Within PBE, CrMnBi2 (#164) is found to have a cell volume V of 94.28 Å³ and a number of atoms in the cell of 4.
LaPdPb (#186) was studied in r2SCAN, where its unit-cell volume (Z = 2) equals 154.0 Å³ and its volume per atom equals 25.66 Å³.
Ag2InGaSe2Te2 (#5) was studied in r²SCAN+D3(BJ)-ATM, where its unit cell volume equals 462.7 Å³ and its number of formula units Z equals 2.
Within PBE, D022 TaAl3 is found to have a unit-cell volume (Z = 2) of 127.4 Å³.
In2AlAs2Sb (Imm2) was studied in SevenNet-l3i5+D3(BJ) (machine-learned potential), where its volume of the conventional unit cell (12 atoms) equals 344.9 Å³.
YNiAl3 (#62) was studied in r2SCAN, where its unit cell volume equals 347.0 Å³ and its number of formula units Z equals 4.
W2Ti (#65) was studied in r²SCAN+D3(BJ), where its volume of the unit cell equals 187.4 Å³, its number of formula units Z equals 4 and its volume per atom equals 15.61 Å³.
Within r²SCAN+U+rVV10, V3Br8 (#166) is found to have a unit cell volume (hexagonal axes) of 1762 Å³ and a number of formula units Z of 6.
Cd3Mg3Zn2S5Se3 (#8) was studied in PET-MAD-S 1.6 (machine-learned potential), where its cell volume V (32 atoms) equals 769.7 Å³.
Within PET-OMat-S (machine-learned potential), Sc2Al3BN6 (#8) is found to have a cell volume (Z = 2) of 260.9 Å³.
Within RPBE, Pb2SbF (#123) is found to have a volume of the conventional unit cell of 118.4 Å³ and a number of formula units Z of 1.
Within PBEsol, RaIn2H6 (#160) is found to have a unit cell volume (hexagonal axes) of 523.8 Å³ and a number of formula units Z of 3.
Within LDA, Ag2BiPO6 (#146) is found to have a unit-cell volume (hexagonal axes) of 361.6 Å³ and a number of formula units Z of 3.
Within r2SCAN, In3Ga2Te3Se2 (#139) is found to have a volume of the conventional unit cell (20 atoms) of 526.3 Å³.
Within WC, vacancy-ordered double perovskite Rb2PdBr6 (#225) is found to have a unit cell volume (Z = 4) of 1107 Å³.
K2Pd3S4 (#70) was studied in PBE, where its volume of the conventional unit cell (Z = 8) equals 1760 Å³ and its volume per atom equals 24.45 Å³.
Within PET-OMAD-S (machine-learned potential), Be4Se3S (#215) is found to have a unit cell volume (8 atoms) of 129.4 Å³ and a volume per atom of 16.18 Å³.
anti-CdI2-type Ta2C was studied in PBE, where its volume of the conventional unit cell (3 atoms) equals 41.64 Å³.
C14 ZrAl2 (P63/mmc) was studied in r2SCAN, where its unit cell volume (Z = 4) equals 211.0 Å³.
Within r2SCAN, AgPS (#62) is found to have a unit cell volume of 249.6 Å³, a number of atoms in the cell of 12 and a volume per atom of 20.80 Å³.
Y2RhIn (#123) was studied in r2SCAN, where its unit-cell volume (4 atoms) equals 93.48 Å³.
PtNi3Si8 (#123) was studied in PBE, where its unit cell volume equals 170.5 Å³ and its number of formula units Z equals 1.
Within SevenNet-l3i5 (machine-learned potential), InGaN2 (#115) is found to have a cell volume (4 atoms) of 55.29 Å³ and a volume per atom of 13.82 Å³.
Within PBE, AlBP2 (#115) is found to have a unit cell volume (4 atoms) of 64.05 Å³.
BeCN2 (I-42d) was studied in r2SCAN, where its volume of the conventional unit cell (32 atoms) equals 301.3 Å³.
NbC (#187) was studied in PET-MAD-S 1.6 (machine-learned potential), where its unit cell volume (Z = 1) equals 23.32 Å³ and its volume per atom equals 11.66 Å³.
MoAl (#65) was studied in r2SCAN, where its unit cell volume equals 60.52 Å³ and its number of formula units Z equals 2.
B5P3N2 (R3m) was studied in LDA, where its unit cell volume (hexagonal axes, 30 atoms) equals 273.4 Å³.
Within r²SCAN+U, Mg14ZnNiO16 (#47) is found to have a cell volume of 297.9 Å³, a number of atoms in the cell of 32 and a volume per atom of 9.310 Å³.
YAl3N4 (#221) was studied in PET-MAD-S 1.6 (machine-learned potential), where its unit cell volume equals 82.62 Å³ and its number of atoms in the cell equals 8.
Nb5Se3S (#8) was studied in r2SCAN, where its unit cell volume equals 332.3 Å³ and its number of atoms in the cell equals 18.
NaLi2SeCl (#107) was studied in r2SCAN, where its cell volume equals 225.0 Å³ and its number of atoms in the cell equals 10.